Computed values

r2SCAN+D4 gives HfZrS6 (space group Pm) a volume of the conventional unit cell (8 atoms) of 167.0 Å³.
r2SCAN gives Mg2TeO5 (space group Cmcm, no. 63) a volume of the conventional unit cell of 389.8 Å³ and a number of formula units Z of 4.
r2SCAN+rVV10 predicts that rock-salt AgBr (space group Fm-3m, no. 225) has a volume of the conventional unit cell of 189.1 Å³ and a number of formula units Z of 4.
PET-MAD-S 1.6 (machine-learned potential) predicts that LuSc2F9 (space group Cmmm) has a volume of the conventional unit cell of 415.3 Å³ and a number of atoms in the cell of 24.
r2SCAN gives LiSm2SbO6 (space group P21/c) a volume of the conventional unit cell of 244.4 Å³ and a number of atoms in the cell of 20.
r2SCAN+U predicts that AlCr12Rh7O48 (space group R3, no. 146) has a volume of the conventional unit cell (hexagonal axes) of 2962 Å³, a number of atoms in the cell of 204 and a volume per atom of 14.52 Å³.
HSE06 predicts that Cu2HfSSe2 (space group C2/m, no. 12) has a volume of the conventional unit cell (24 atoms) of 494.5 Å³.
r2SCAN predicts that BeSO4 (space group I-4, no. 82) has a volume of the conventional unit cell (12 atoms) of 139.5 Å³.
r2SCAN predicts that ZrSn3O8 (space group Immm, no. 71) has a volume of the conventional unit cell (Z = 2) of 296.8 Å³.
PET-OMAD-S+D3(BJ) (machine-learned potential) predicts that Mg4Se2IBr3 (space group Cm, no. 8) has a volume of the conventional unit cell of 470.9 Å³ and a number of atoms in the cell of 20.
r2SCAN+rVV10 gives Li2PbTiCl8 (space group P-1, no. 2) a volume of the conventional unit cell (12 atoms) of 289.9 Å³ and a volume per atom of 24.16 Å³.
r2SCAN predicts that KCo20As6 (space group P-3m1) has a volume of the conventional unit cell of 361.8 Å³ and a number of formula units Z of 1.
r2SCAN predicts that Ni2CuIn (space group I4/mmm, no. 139) has a volume of the conventional unit cell (Z = 2) of 103.6 Å³.
r2SCAN gives Ag7AuF4 (space group P3m1) a volume of the conventional unit cell of 178.9 Å³ and a number of atoms in the cell of 12.
r2SCAN+rVV10 predicts that NbPtS3Se (space group P3m1, no. 156) has a volume of the conventional unit cell (Z = 1) of 120.3 Å³.
PBEsol predicts that ScGa4N5 (space group I4/m, no. 87) has a volume of the conventional unit cell of 196.2 Å³ and a number of atoms in the cell of 20.